Calculated properties

Within r2SCAN meta-GGA, trigonal Np2O2S in P-3m1 is found to have a distance to the convex hull of 0.0 meV/atom, an atomisation energy per atom of 6.62 eV atom⁻¹, a mass per unit volume of 9.79 g/cc and an E_form (SOC) of -3.079 eV atom⁻¹.
Within r2SCAN meta-GGA, monoclinic Ba3B6O13H2 in Pc is found to have a distance to the convex hull of 0.0 meV/atom, an atomisation energy per atom of 6.23 eV atom⁻¹ and a mass per unit volume of 4.11 g/cc.
Within r2SCAN + SOC, positive charge carriers (holes) in tetragonal silver lanthanum double molybdate in I-4 (remark: The holes are so heavy that they may hop rather than move in bands, which the calculation assumes) is found to have a maximum S²σ/τ at 300 K of 5.8 ×10¹⁰ W/(m K² s), a maximum S²σ/τ at 600 K of 8.0 ×10¹⁰ W/(m K² s) and a maximum S²σ/τ at 900 K of 8.4 ×10¹⁰ W/(m K² s).
tetragonal Li3Ni12Co in P4/mmm was studied in DFT (PBEsol), where its transverse wave speed cT in a polycrystalline solid equals 3.157 km/s and its θD from elastic constants equals 481.0 K.
Within DFT (PBEsol), monoclinic Al6GaP3As4 in C2/m is found to have a density of electronic states g(E) within roughly 0.4 eV on either side of the Fermi level of 0.361 states/eV per atom, a Hill shear modulus of 38.03 GPa, a polycrystalline Young's modulus (Hill) of 100.5 GPa, a VRH Poisson's ratio of 0.321, a polycrystalline longitudinal sound velocity of 5.798 km/s and a transverse wave speed cT in a polycrystalline solid of 2.977 km/s.
Within r2SCAN meta-GGA, trigonal EuAs2O6 in P-31m is found to have a D(EF) of 0.25 per eV per atom.
Within r2SCAN meta-GGA, orthorhombic AgPd5Y2 in Pbam is found to have an ε2 at 0.5 eV excluding the intraband (Drude) term of 0.60, an ε2 at 0.75 eV excluding the intraband (Drude) term of 0.35, an ε2 at 1 eV excluding the intraband (Drude) term of 1.7, an ε2 at 1.25 eV excluding the intraband (Drude) term of 7.8, an ε2 at 1.5 eV excluding the intraband (Drude) term of 17 and an ε2 at 2 eV excluding the intraband (Drude) term of 25.
Electrons in Ga4As3N in P-43m was studied in HSE06 + SOC, where its maximum S²σ/τ at 300 K equals 1.5 ×10¹⁰ W/(m K² s), its maximum S²σ/τ at 600 K equals 5.3 ×10¹⁰ W/(m K² s) and its maximum S²σ/τ at 900 K equals 11 ×10¹⁰ W/(m K² s).
N replacing S (N_S) in tetragonal zinc gallium sulfide in P-42m was studied in r2SCAN with HSE06 band edges, where its number of unpaired electrons in the +2 charge state equals 1, its number of unpaired electrons in the +1 charge state equals 0.00, its number of unpaired electrons in the 0 charge state equals 1 and its number of unpaired electrons in the -1 charge state equals 0.00.
F replacing O (F_O) in monoclinic TiSe2O6 in P21/c (site 4e at 0.1 0.05 0.75) was studied in r2SCAN with HSE06 band edges, where its donor level (1+/0) above Ev equals 2.83 eV, its donor level (1+/0) below Ec equals 1.20 eV, its acceptor level (0/1−) above Ev equals 3.01 eV and its acceptor level (0/1−) below Ec equals 1.02 eV.
RbVCl6 in F-43m was studied in r2SCAN meta-GGA, where its volume per atom equals 30 Å³ per atom.
the (100) tetragonal UPTe surface in I4/mmm (6.0 Å film) was studied in DFT (PBEsol), where its nearest-neighbor distance averaged over all atoms equals 2.786 Å, its slab thickness d between the centres of the outermost atoms equals 5.503 Å and its shortest interatomic contact equals 2.573 Å.
Within r2SCAN+rVV10, tetragonal NiLa2Sb4 in P-4m2 is found to have a ratio of absorption cross-section to particle volume for a small sphere suspended in water at wavelengths of 400 to 700 nm of 20 μm²/μm³ and a ratio of absorption cross-section to particle volume for a small sphere suspended in water at wavelengths of 700 to 1350 nm of 5.4 μm²/μm³.
Within r2SCAN shifted to the HSE06 gap, tetragonal Ta2CaLi2O7 in I4/mmm is found to have a zero-frequency electronic refractive index of 1.99, an electronic dielectric constant of 3.97, a refractive index at a wavelength of 589 nm of 2.04, a Δn (long-wavelength limit) of 0.032, a Δn(589 nm) of 0.030 and an Abbe no. of 32.
monoclinic Zn3Au2Pd2 in C2/m was studied in r2SCAN meta-GGA, where its principal component of the electric field gradient at the palladium site equals 5.44 ×10²¹ V/m², its ηQ(Pd) equals 0.00, its Pd quadrupolar coupling constant CQ (absolute value) equals 86.8 MHz and its position of the highest-frequency peak in the palladium NQR spectrum equals 26.0 MHz.
single-layer InSe/TiS2 was studied in r2SCAN+rVV10 with HSE06 band edges (remark: this method failed a lab check: a barrier's change between two contacts, against spectra), where its φBn equals 1.711 eV and its φBp equals 0.701 eV.